Calculated properties

## V2IrPd (space group P4/mmm)
DFT-r2SCAN results
permittivity at 633 nm (ε1): -5.8
permittivity at 633 nm (ε2): 37

## SnSi7 (space group Pmm2), pressurized to 0.5 GPa
GFN1-xTB (tight binding) results
calculated band gap: 0.00 eV

## Ru3WGe4 (space group R3)
PET-OMat-S (machine-learned potential) results
lowest optical phonon at the zone centre (negative if imaginary): 81.51 cm⁻¹

## LaAgAsF (space group P4/nmm)
DFT-r2SCAN results
distance to the next valence band: 0.00 eV

## amorphous arsenic-selenium (39 at.% As and 61 at.% Se)
r²SCAN+rVV10 results
remark: a learned potential made the glass
electronic dielectric constant: 8.52
static dielectric constant: 12.5

## CrVF6 (space group R-3)
r²SCAN+U results
effective density of valence states at 300 K: 2.6e+21 per cm³
distance to the next valence band of its spin: 0.00 eV

## Sr3TiIrO7 (space group I4mm)
DFT-r2SCAN results
calculated band gap with spin-orbit coupling: 0.00 eV

## SrHg2F8 (space group I422)
r²SCAN shifted to the HSE06 gap results
calculated onset above band gap: 0.02 eV
onset of direct absorption at 10 per μm: 2.38 eV
direct absorption at 589 nm: 0.00 per μm
efficiency of an ideal solar cell 0.5 μm thick by direct absorption: 3.6 %

## CsLaCdTe3 (space group Cmcm), neutral La antisite on the Cd site, 36-atom host supercell, chemical potentials taken from the elemental phases
DFT-PBEsol results
formation energy: -0.40 eV

## AgAl2S4 (space group P-42m), ε_biax = +1% in the (001) plane
DFT-r2SCAN results
lattice constant a: 5.106 Å
lattice constant c: 5.973 Å
density: 3.093 g/cm³
mean distance to the nearest neighbour: 2.302 Å
shortest distance from Ag to its first shell of neighbours: 2.508 Å
longest distance from Ag to its first shell of neighbours: 2.508 Å

## barium bromate (space group C2/c), negative charge carriers (e⁻)
HSE06+SOC results
highest power factor over relaxation time (300 K): 15 ×10¹⁰ W/(m K² s)
highest power factor over relaxation time (600 K): 26 ×10¹⁰ W/(m K² s)
highest power factor over relaxation time (900 K): 33 ×10¹⁰ W/(m K² s)

## NH4ZnBP2O8 (space group P-1)
DFT-HSE06 results
calculated band gap: 6.97 eV

## YIr4Ge6 (space group I-42m)
DFT-r2SCAN results
states at Fermi level with spin-orbit coupling: 0.21 per eV per atom

## CuZn2GaTe4 (space group I-42m)
r²SCAN+rVV10 results
shear modulus: 26.6 GPa
Young's modulus: 68.7 GPa
Poisson ratio: 0.29
density: 5.85 g/cm³
hydrostatic bulk modulus: 54.8 GPa
universal anisotropy index: 0.69

## Y2Pd4GeSi3 (space group P-4m2)
DFT-r2SCAN results
interband ε2 (3 eV): 7.5
interband ε2 (5 eV): 7.4

## Li2LaNpO6 (space group R-3)
r²SCAN shifted to the HSE06 gap+SOC results
onset of direct absorption at 1 per μm: 2.91 eV
calculated onset above band gap: 0.03 eV
onset of direct absorption at 10 per μm: 4.14 eV
direct absorption at 589 nm: 0.00 per μm
efficiency of an ideal solar cell 0.5 μm thick by direct absorption: 5.3 %

## Zn3TeSe2 (space group Cc)
DFT-HSE06 results
calculated least direct gap: 2.13 eV
calculated band gap with spin-orbit coupling: 1.94 eV
density: 5.33 g/cm³
energy above competing phases: 15 meV/atom

## CuAuSn (space group I4/mmm)
DFT-r2SCAN results
rms displacement at 298 K (Cu, c): 0.106 Å
rms displacement at 298 K (Cu, perpendicular to c): 0.170 Å
rms displacement at 298 K (Au, c): 0.108 Å
rms displacement at 298 K (Au, perpendicular to c): 0.106 Å
rms displacement at 298 K (Sn, c): 0.104 Å
rms displacement at 298 K (Sn, perpendicular to c): 0.105 Å

## Sn2Hg3Se2Te3 (space group C2/m)
DFT-PBEsol results
volume: 26.6 Å³/atom

## Mg2Ir5GaB2 (space group P4/mbm)
DFT-r2SCAN results
plasma frequency: 4.60 eV
rms Fermi velocity: 6.59 ×10⁵ m/s
resistivity times mean free path: 16.7 ×10⁻¹⁶ Ω m²
lowest plasma frequency: 3.89 eV
highest plasma frequency: 5.75 eV
resistivity times mean free path along best axis: 11.1 ×10⁻¹⁶ Ω m²

## 27R-silicon carbide, under uniaxial strain of +1.5% in the [1-100] direction
MACE-MPA-0 (machine-learned potential) results
lowest optical phonon at the zone centre (negative if imaginary): 92.65 cm⁻¹

## rutile (titanium dioxide), O monovacancy
DFT-HSE06 results
remark: further charges may be stable
zero phonon line (hole capture at charge +1): 3.12 eV
relaxation energy (hole capture at charge +1): 0.78 eV
mean phonon energy (hole capture at charge +1): 81 meV
lower bound on the Huang Rhys factor (hole capture at charge +1): 9.7
classical barrier to nonradiative capture (hole capture at charge +1): 1.75 eV
emission peak if radiative (hole capture at charge +1): 2.34 eV

## Mg2RhIrO8 (space group Cmmm)
DFT-r2SCAN results
mean phonon frequency: 403 cm-1
Debye temperature of the mean phonon frequency: 772 K
widest phonon gap: 9 cm-1
zero point energy: 74.9 meV/atom
isochoric specific heat at 298 K: 0.459 J/(g K)

## Ti6Al3C2N (space group Cm), +1.2% biaxial strain in the (010) plane
DFT-r2SCAN results
lowest optical phonon at the zone centre (negative if imaginary): 163.9 cm⁻¹